crystal, symmetry, system, method, result
GeSi7O16, P3121, "Ge 3d core level, reference: germanium, in space group 227", r²SCAN, binding energy with respect to the top of the valence band 28.85 eV; core-level binding energy shift -0.51 eV; initial-state core-level shift -2.22 eV; core-hole screening contribution to the binding energy shift 1.71 eV
wolframite indium orthotantalate, -, "1s core orbital of oxygen, reference: IrO2, in space group 136", r²SCAN, binding energy with respect to the top of the valence band 527.90 eV; core-level binding energy shift -2.10 eV; initial-state core-level shift -3.59 eV; core-hole screening contribution to the binding energy shift 1.49 eV
trigonal BaPdCr2O8, #147, "3d core orbital of barium, reference: barium, in space group 229", r²SCAN, binding energy with respect to the top of the valence band 779.42 eV; core-level binding energy shift -1.08 eV; initial-state core-level shift -3.03 eV; core-hole screening contribution to the binding energy shift 1.95 eV
tetragonal ordered MgSn0.5Si0.5P2, #82, 2p3/2 core orbital of magnesium, HSE06, binding energy with respect to the top of the valence band 48.78 eV
tetragonal ordered InAs0.5P0.5, #122, "3d core orbital of indium, reference: indium, in space group 139", r²SCAN, binding energy with respect to the top of the valence band 443.88 eV; core-level binding energy shift -0.02 eV; initial-state core-level shift -0.59 eV; core-hole screening contribution to the binding energy shift 0.57 eV
monoclinic strontium aluminosilicate (SrAl2Si2O8), #15, "3d core orbital of strontium, reference: strontium, in space group 225", r²SCAN, binding energy with respect to the top of the valence band 132.00 eV; core-level binding energy shift -2.20 eV; initial-state core-level shift -4.63 eV; core-hole screening contribution to the binding energy shift 2.42 eV
powellite (calcium molybdenum oxide), -, "2p core orbital of calcium, reference: calcium, in space group 225", r²SCAN, binding energy with respect to the top of the valence band 344.10 eV; core-level binding energy shift -2.10 eV; initial-state core-level shift -4.87 eV; core-hole screening contribution to the binding energy shift 2.77 eV
In2TeS2, I41md, Te 3d5/2 core level, HSE06, binding energy with respect to the top of the valence band 568.47 eV
orthorhombic Ba2CaS3, #71, 2p3/2 core orbital of sulfur, HSE06, binding energy with respect to the top of the valence band 159.01 eV
hexagonal boron nitride (BN), #194, "1s core orbital of nitrogen, reference: TiN, in space group 225", r²SCAN, binding energy with respect to the top of the valence band 396.84 eV; core-level binding energy shift -0.33 eV; initial-state core-level shift -2.66 eV; core-hole screening contribution to the binding energy shift 2.34 eV
triclinic MgCrV(PO4)2F2, #2, 2p3/2 core orbital of vanadium, r²SCAN+U, binding energy with respect to the top of the valence band 515.27 eV
zircon lutetium vanadate, -, 4d5/2 core orbital of lutetium, HSE06, binding energy with respect to the top of the valence band 187.66 eV